Calculations on CuGeON (space group Pmc21) with DFT (r2SCAN) yield a powder d of 3.96 pm/V, a largest d with pump and harmonic polarised alike of 8.19 pm/V and a Miller ratio of 0.056 pm/V. Calculations on Ti3SnO8 (space group P2) with DFT (r2SCAN) yield a powder d of 4.56 pm/V, a largest d with pump and harmonic polarised alike of 7.60 pm/V and a Miller ratio of 0.039 pm/V. With DFT (r2SCAN), we obtain for Ag3 Nb1 Se2 Te2 (space group Cmm2) a powder d of 8.73 pm/V, a largest d with pump and harmonic polarised alike of 13.6 pm/V and a Miller ratio of 0.056 pm/V. With DFT (r2SCAN), we obtain for tungsten oxytetrabromide (space group I4) a powder d of 17.9 pm/V, a largest d with pump and harmonic polarised alike of 22.7 pm/V and a Miller ratio of 0.136 pm/V. With DFT (r2SCAN), we obtain for Ag1 Al3 As2 Se2 (space group P-4m2) a powder d of 11.0 pm/V, a largest d with pump and harmonic polarised alike of 15.1 pm/V and a Miller ratio of 0.050 pm/V. With DFT (r2SCAN), we obtain for Ge2 O7 Sr1 Zr1 (space group C2) a powder d of 1.16 pm/V, a largest d with pump and harmonic polarised alike of 1.67 pm/V and a Miller ratio of 0.080 pm/V. With DFT (r2SCAN), we obtain for Na4 O3 Sn1 (space group Cc) a powder d of 6.01 pm/V, a largest d with pump and harmonic polarised alike of 14.3 pm/V and a Miller ratio of 0.392 pm/V. With DFT (r2SCAN), we obtain for LaYO2(CN2) (space group P3m1) a powder d of 1.17 pm/V, a largest d with pump and harmonic polarised alike of 1.56 pm/V and a Miller ratio of 0.048 pm/V.